1. CaRuIn4 (Pmma): r²SCAN interband ε2 (3 eV) 16, interband ε2 (5 eV) 7.6
2. Ba3Gd2O7 (I4/mmm): r²SCAN shear modulus 49.3 GPa, Young's modulus 126 GPa, Poisson ratio 0.28, density 6.52 g/cm³, hydrostatic bulk modulus 94.9 GPa, universal anisotropy index 0.18
3. Pd4P (I41/a): r²SCAN states at the Fermi level 0.40 per eV per atom
4. Ba2AgAl3 (Cm): r²SCAN nearest neighbours (Ag–Al) 2.63 Å, nearest neighbours (Al–Al) 2.67 Å, nearest neighbours (Ba–Ag) 3.48 Å, nearest neighbours (Ba–Al) 3.54 Å
5. KTl2Br3 (Immm): HSE calculated band gap 3.64 eV
6. BiAlSe3 (Ama2): r2SCAN+rVV10 energy above hull 32 meV/atom, cohesive energy 3.56 eV/atom, density 5.38 g/cm³, formation energy with spin-orbit coupling -0.626 eV/atom
7. Y3Zn2Ga (P4/mmm): r²SCAN reflectance (450 nm) 54 %, reflectance (550 nm) 53 %, reflectance (633 nm) 53 %, reflectance (650 nm) 54 %
8. half-Heusler HfNiSn: r²SCAN elastic constant (C11) 266 GPa, elastic constant (C12) 75.2 GPa, elastic constant (C44) 81.3 GPa